{"formula": "LaCu₂Al₄Si", "sg": "P4/nmm", "xc": "r²SCAN", "volume [Å³ per atom]": 17.5}
{"formula": "NbS", "sg": "I4₁md", "xc": "r²SCAN", "mean Bader basin volume (Nb) [Å³]": 13.9, "mean Bader basin volume (S) [Å³]": 17.3}
{"formula": "Nb₂NiAl₃", "sg": "P6₃/mmc", "case": "biaxial ε_∥ = +1.2%, (10-10) plane", "xc": "r²SCAN", "density of states within about 0.4 eV of the Fermi level [states/eV per atom]": 0.473, "energy relative to the unstrained cell [meV/atom]": 4.664, "mean in-plane stress, positive in tension [GPa]": 4.346}
{"formula": "KPuGeS₃", "sg": "P2₁/m", "xc": "r2SCAN+rVV10 shifted to the HSE06 gap", "refractive index at long wavelengths": 2.51, "electronic permittivity": 6.29, "refractive index at 589 nm": 2.73, "birefringence at long wavelengths": 0.556, "birefringence at 589 nm": 0.822, "onset of direct absorption at 1 per μm [eV]": 1.59}
{"formula": "Ti₄Nb₃Sn", "sg": "P4/mmm", "xc": "r²SCAN", "net magnetic moment [μB per atom]": 0.00}
{"formula": "Mg₃₀NiVO₃₂", "sg": "P4/mmm", "xc": "r2SCAN+U", "elastic constant (C11) [GPa]": 318, "elastic constant (C12) [GPa]": 94.4, "elastic constant (C13) [GPa]": 94.5, "elastic constant (C33) [GPa]": 318, "elastic constant (C44) [GPa]": 150, "elastic constant (C66) [GPa]": 150}
{"formula": "CO₂", "sg": "Pnma", "case": "input geometry: Pna21, No. 33", "xc": "rVV10", "computed smallest direct gap [eV]": 6.356}
{"formula": "P42/mnm SnO2(101) on P-3m1 MgI2(0001)", "xc": "r2SCAN+rVV10 with HSE06 band edges", "valence offset (film less substrate) [eV]": -1.49, "conduction offset (film less substrate) [eV]": -2.77}
{"formula": "CaMn₂(P₂O₇)₂", "sg": "P1", "xc": "r2SCAN+U shifted to the HSE06 gap", "refractive index at long wavelengths": 1.70, "electronic permittivity": 2.89, "refractive index at 589 nm": 1.74, "birefringence at long wavelengths": 0.154, "birefringence at 589 nm": 0.189, "Abbe number": 19}
{"formula": "La₃Zn₂Ge", "sg": "P4/mmm", "xc": "HSE06", "computed band gap [eV]": 0.00}
{"formula": "Mg₂RuZn₆", "sg": "C2/m", "xc": "r²SCAN", "wavelength (dip in reflectance) [nm]": 540, "reflectance (dip in reflectance) [%]": 59}
{"formula": "Li2BaCoO4", "sg": "I-42m", "xc": "r2SCAN+U", "net magnetic moment [μB per atom]": 0.62}